DFT (r2SCAN) gives the ScSi/GaP(110) interface an interfacial energy of -0.47 J/m². DFT (r2SCAN) predicts that YCrTeO6 (P-31c) has an enthalpy of formation of -2.35 eV/atom. DFT (r2SCAN) gives a neutral silver vacancy (V_Ag) in Zr₅Os₄Ag (P4/mmm, No. 123) (Ag-rich) a formation energy without structural relaxation of 1.14 eV. DFT (r2SCAN) predicts that CaPt₂Zn (R3̄m, No. 166) has a width of the photon-energy range with hyperbolic dispersion of 0.00 eV and a ⟨ε_2^inter⟩ (800–2500 nm) of 41. TASK gives AgLi₂LaP₂ (P3̄m1, No. 164) (uniaxial strain ∥ [0001]: +3%) a calculated E_gap of 1.07 eV. r2SCAN+rVV10 shifted to the HSE06 gap predicts that K₂CaNpSe₄ (P2/m, No. 10) has a calculated onset energy in excess of the band gap E_g of 0.36 eV, an absorption threshold for vertical transitions at α = 10 μm⁻¹ of 2.87 eV, a linear absorption coefficient (direct transitions, 589 nm) of 0.00 per μm and a limiting efficiency of a 0.5-micrometre-thick solar cell based on the direct absorption spectrum of 13.9 %. r2SCAN+rVV10 shifted to the HSE06 gap predicts that PaI₃Cl (C2/m, No. 12) has a long-wavelength index of refraction of 1.94, a high-frequency dielectric constant ε_∞ of 3.78, an index of refraction n for 589 nm light of 2.00, a double refraction at long wavelengths of 0.223, a birefringence value (Δn) at λ = 589 nm of 0.255 and an Abbe number V_d of 23. DFT (r2SCAN) gives SrTiC (P21/m) a net magnetization of 0.04 Bohr magnetons per atom.